Na2ZrO3 in C2/c; r²SCAN+rVV10; cell volume: 588.5 Å³; number of formula units Z: 8; volume per atom: 12.26 Å³
GaAl₄BP₆ in P3m1; HSE06 hybrid DFT; cell volume: 227.6 Å³; number of formula units Z: 1; volume per atom: 18.97 Å³
Bi₂InS₄Cl in C2/m; HSE06 hybrid DFT (remark: doubtful: it relaxed to a cell whose proportions differ from the given one's by over 8%); cell volume (Z = 2): 407.1 Å³
PbTiO₃ in Amm2; DFT (PBE); cell volume (Z = 2): 130.1 Å³
SrSnI4 in C2/m; r²SCAN+rVV10; cell volume (12 atoms): 516.1 Å³
CuSnBi in F4̄3m; MS-PBEl; cell volume (12 atoms): 287.8 Å³
MgB₂O₄ in C2/c; r²SCAN+rVV10; cell volume (Z = 4): 217.3 Å³
Y₂NiIr₃P₄ in P4̄m2; r2SCAN meta-GGA; cell volume (10 atoms): 158.3 Å³; volume per atom: 15.83 Å³
MnCo4MgAl2 in Pmmm; DFT (PBEsol); cell volume: 92.51 Å³; number of formula units Z: 1
MgHg₂ in I4/mmm; r2SCAN meta-GGA; cell volume: 130.4 Å³; number of formula units Z: 2
Sr₂Cd₄TlIn in R3̄m; PET-OMAD-S (machine-learned potential); cell volume (hexagonal axes, Z = 3): 617.3 Å³; volume per atom: 25.72 Å³
V₂SiO₅ in Fddd; r²SCAN+U; cell volume (64 atoms): 718.1 Å³; volume per atom: 11.22 Å³
YInSe3 in R3c; r2SCAN meta-GGA; cell volume (hexagonal axes, 30 atoms): 825.4 Å³
KBa₂O₆At in R3̄; HSE06 hybrid DFT; cell volume (hexagonal axes): 524.3 Å³; number of formula units Z: 3
cubic perovskite KGeI₃; DFT-LDA; cell volume: 189.8 Å³; number of formula units Z: 1; volume per atom: 37.95 Å³
K₂Cd₃F₈ in R3̄m; r2SCAN meta-GGA; cell volume (hexagonal axes): 714.1 Å³; number of atoms in the cell: 39